At the r2SCAN+U level, Na3Co(AsO4)(CO3) in P21 shows a heat of formation of -1.8 eV per atom. At the r2SCAN+U+rVV10 level, CrF₇Sn in Imma shows a heat of formation of -2.8 eV per atom. According to LDA, ordered Ga₁.₅Al₀.₅NSb in Pmm2 (remark: doubtful: it includes the strain energy of another functional's geometry) has a heat of formation of -0.1 eV per atom. At the PBEsol level, BaSrPtO3 in C2/m shows a heat of formation of -2.1 eV per atom. According to HSE06, AgInS2 in R3m (remark: doubtful: it includes the strain energy of another functional's geometry) has a heat of formation of -0.4 eV per atom. According to r2SCAN, Ag4Cu2F9 in C2/c has a heat of formation of -1.4 eV per atom. According to r2SCAN, CaGa₆Ni₆ in Immm has a heat of formation of -0.4 eV per atom. According to r2SCAN, ordered In₀.₅Ga₀.₅BSb₂ in P1 has a heat of formation of 0.3 eV per atom. At the r2SCAN+rVV10 level, Se₆Ta₃V in P6₃22 shows a heat of formation of -1.0 eV per atom. At the OFR2 level, Sc5RhZn4 in P4/mmm (remark: doubtful: it includes the strain energy of another functional's geometry) shows a heat of formation of -0.5 eV per atom. At the r2SCAN+rVV10 level, C₈H₁₂CdN₆S₄ in P2₁/c shows a heat of formation of -0.1 eV per atom. At the r2SCAN level, KLiS in P6₃/mmc shows a heat of formation of -1.4 eV per atom.